With SevenNet-l3i5+D3(BJ) (machine-learned potential), we obtain for rhombohedral Ba₂BiSbO₆ a conventional cell volume (hexagonal axes, Z = 3) of 478.0 Å³.
Calculations on NaNi₃C (P6/mmm, No. 191) with DFT-PBE yield a conventional cell volume of 113.7 Å³ and a number of formula units Z of 2.
With DFT (LDA), we obtain for Cu₃AuSn₂ (P3̄m1, No. 164) a conventional cell volume (6 atoms) of 95.36 Å³ and a volume per atom of 15.89 Å³.
With DFT-PBEsol, we obtain for Sr₂TcO₄ (I4/mmm, No. 139) a conventional cell volume of 188.1 Å³ and a number of atoms in the cell of 14.
Calculations on NaRa₂O₆Br (Fm3̄m, No. 225) with LAK yield a conventional cell volume (Z = 4) of 596.2 Å³.
Calculations on RhSn (C2/m, No. 12) with DFT-PBEsol yield a conventional cell volume of 136.5 Å³ and a number of atoms in the cell of 8.
With DFT (r2SCAN), we obtain for ScRhAs (P6̄2m, No. 189) a conventional cell volume of 147.0 Å³, a number of formula units Z of 3 and a volume per atom of 16.33 Å³.
Calculations on WB6O12 (R-3) with DFT (r2SCAN) yield a conventional cell volume (hexagonal axes, Z = 3) of 804.3 Å³.
With DFT (r2SCAN), we obtain for LiAlS₂ (lithium aluminum disulfide) (F4̄3m, No. 216) a conventional cell volume (64 atoms) of 1254 Å³ and a volume per atom of 19.59 Å³.
Calculations on NbMn₆P₄ (P6̄m2, No. 187) with DFT (LDA) yield a conventional cell volume (Z = 1) of 122.8 Å³ and a volume per atom of 11.16 Å³.
With r²SCAN+rVV10, we obtain for Li₂HgSBr₂ (Cmc2₁, No. 36) a conventional cell volume (24 atoms) of 601.2 Å³ and a volume per atom of 25.05 Å³.
Calculations on ZnSiS₃ (Cc, No. 9) with SevenNet-l3i5 (machine-learned potential) yield a conventional cell volume (Z = 4) of 435.5 Å³.